[r2SCAN] Ti₄C₂SbSe (P6̄m2): ε″ (interband, 3 eV) = 9.2, ε″ (interband, 5 eV) = 13
[r2SCAN] ScAl2 (P63/mmc): ε″ (interband, 0.5 eV) = 81, ε″ (interband, 0.75 eV) = 49, ε″ (interband, 1 eV) = 29, ε″ (interband, 1.25 eV) = 29, ε″ (interband, 1.5 eV) = 31, ε″ (interband, 2 eV) = 31
[r2SCAN] Y2RhZn (P21/m): ε″ (interband, 0.5 eV) = 81, ε″ (interband, 0.75 eV) = 54, ε″ (interband, 1 eV) = 37, ε″ (interband, 1.25 eV) = 30, ε″ (interband, 1.5 eV) = 18, ε″ (interband, 2 eV) = 14
[r2SCAN] Pt₄NbMg₃ (P4/mmm): ε″ (interband, 0.5 eV) = 61, ε″ (interband, 0.75 eV) = 43, ε″ (interband, 1 eV) = 39, ε″ (interband, 1.25 eV) = 43, ε″ (interband, 1.5 eV) = 29, ε″ (interband, 2 eV) = 17
[r2SCAN] Ga₃Ni₅La₂ (Ibam): ε″ (interband, 3 eV) = 11, ε″ (interband, 5 eV) = 5.8
[r2SCAN] Mg2NiAs2 (P63/mmc): ε″ (interband, 0.5 eV) = 25, ε″ (interband, 0.75 eV) = 34, ε″ (interband, 1 eV) = 39, ε″ (interband, 1.25 eV) = 37, ε″ (interband, 1.5 eV) = 24, ε″ (interband, 2 eV) = 8.7
[r2SCAN] YRhB4 (Pbam): ε″ (interband, 3 eV) = 14, ε″ (interband, 5 eV) = 9.4
[r2SCAN] Au₅Ba (P6/mmm): ε″ (interband, 0.5 eV) = 64, ε″ (interband, 0.75 eV) = 26, ε″ (interband, 1 eV) = 14, ε″ (interband, 1.25 eV) = 11, ε″ (interband, 1.5 eV) = 9.2, ε″ (interband, 2 eV) = 9.6
[r2SCAN] AlBaSi (P6₃/mmc): ε″ (interband, 0.5 eV) = 1.4, ε″ (interband, 0.75 eV) = 2.1, ε″ (interband, 1 eV) = 13, ε″ (interband, 1.25 eV) = 10, ε″ (interband, 1.5 eV) = 5.6, ε″ (interband, 2 eV) = 10
[r2SCAN] Pd5AgBi (P4/mmm): ε″ (interband, 0.5 eV) = 68, ε″ (interband, 0.75 eV) = 37, ε″ (interband, 1 eV) = 32, ε″ (interband, 1.25 eV) = 26, ε″ (interband, 1.5 eV) = 24, ε″ (interband, 2 eV) = 18
[r2SCAN] Ga₅ZnMg₄ (P4/mmm): ε″ (interband, 3 eV) = 15, ε″ (interband, 5 eV) = 1.5
[r2SCAN] Ta2GaC (R3m): ε″ (interband, 0.5 eV) = 15, ε″ (interband, 0.75 eV) = 16, ε″ (interband, 1 eV) = 17, ε″ (interband, 1.25 eV) = 17, ε″ (interband, 1.5 eV) = 23, ε″ (interband, 2 eV) = 18
[r2SCAN] ZnIrNiTi (F4̄3m): ε″ (interband, 3 eV) = 22, ε″ (interband, 5 eV) = 9.4
[r2SCAN] Sn₂Au₄Sr₃ (C2/m): ε″ (interband, 3 eV) = 6.8, ε″ (interband, 5 eV) = 5.4
[r2SCAN] In₅Ir₂Ca (Immm): ε″ (interband, 0.5 eV) = 56, ε″ (interband, 0.75 eV) = 44, ε″ (interband, 1 eV) = 33, ε″ (interband, 1.25 eV) = 29, ε″ (interband, 1.5 eV) = 21, ε″ (interband, 2 eV) = 19
[r2SCAN] CuNi₂Sc (I4/mmm): ε″ (interband, 3 eV) = 11, ε″ (interband, 5 eV) = 8.7